Q: What does HSE06+SOC give for electrons in CsNa3P4O12·4H2O in Imm2?
A: The Seebeck coefficient at 300 K and a carrier concentration of 1e+18 cm⁻³ is -412 μV K⁻¹, the Seebeck coefficient at 300 K and a carrier concentration of 1e+19 cm⁻³ is -221 μV K⁻¹ and the Seebeck coefficient at 300 K and a carrier concentration of 1e+20 cm⁻³ is -72 μV K⁻¹.

Task: estimate the HSE06+SOC result for p-type transport in VCuO$_{4}$ in Imma, No. 74.
Answer: Seebeck coefficient at 300 K and a carrier concentration of 1e+18 cm⁻³ 607 μV K⁻¹, Seebeck coefficient at 300 K and a carrier concentration of 1e+19 cm⁻³ 409 μV K⁻¹, Seebeck coefficient at 300 K and a carrier concentration of 1e+20 cm⁻³ 219 μV K⁻¹ and Seebeck coefficient at 300 K and a carrier concentration of 1e+21 cm⁻³ 78 μV K⁻¹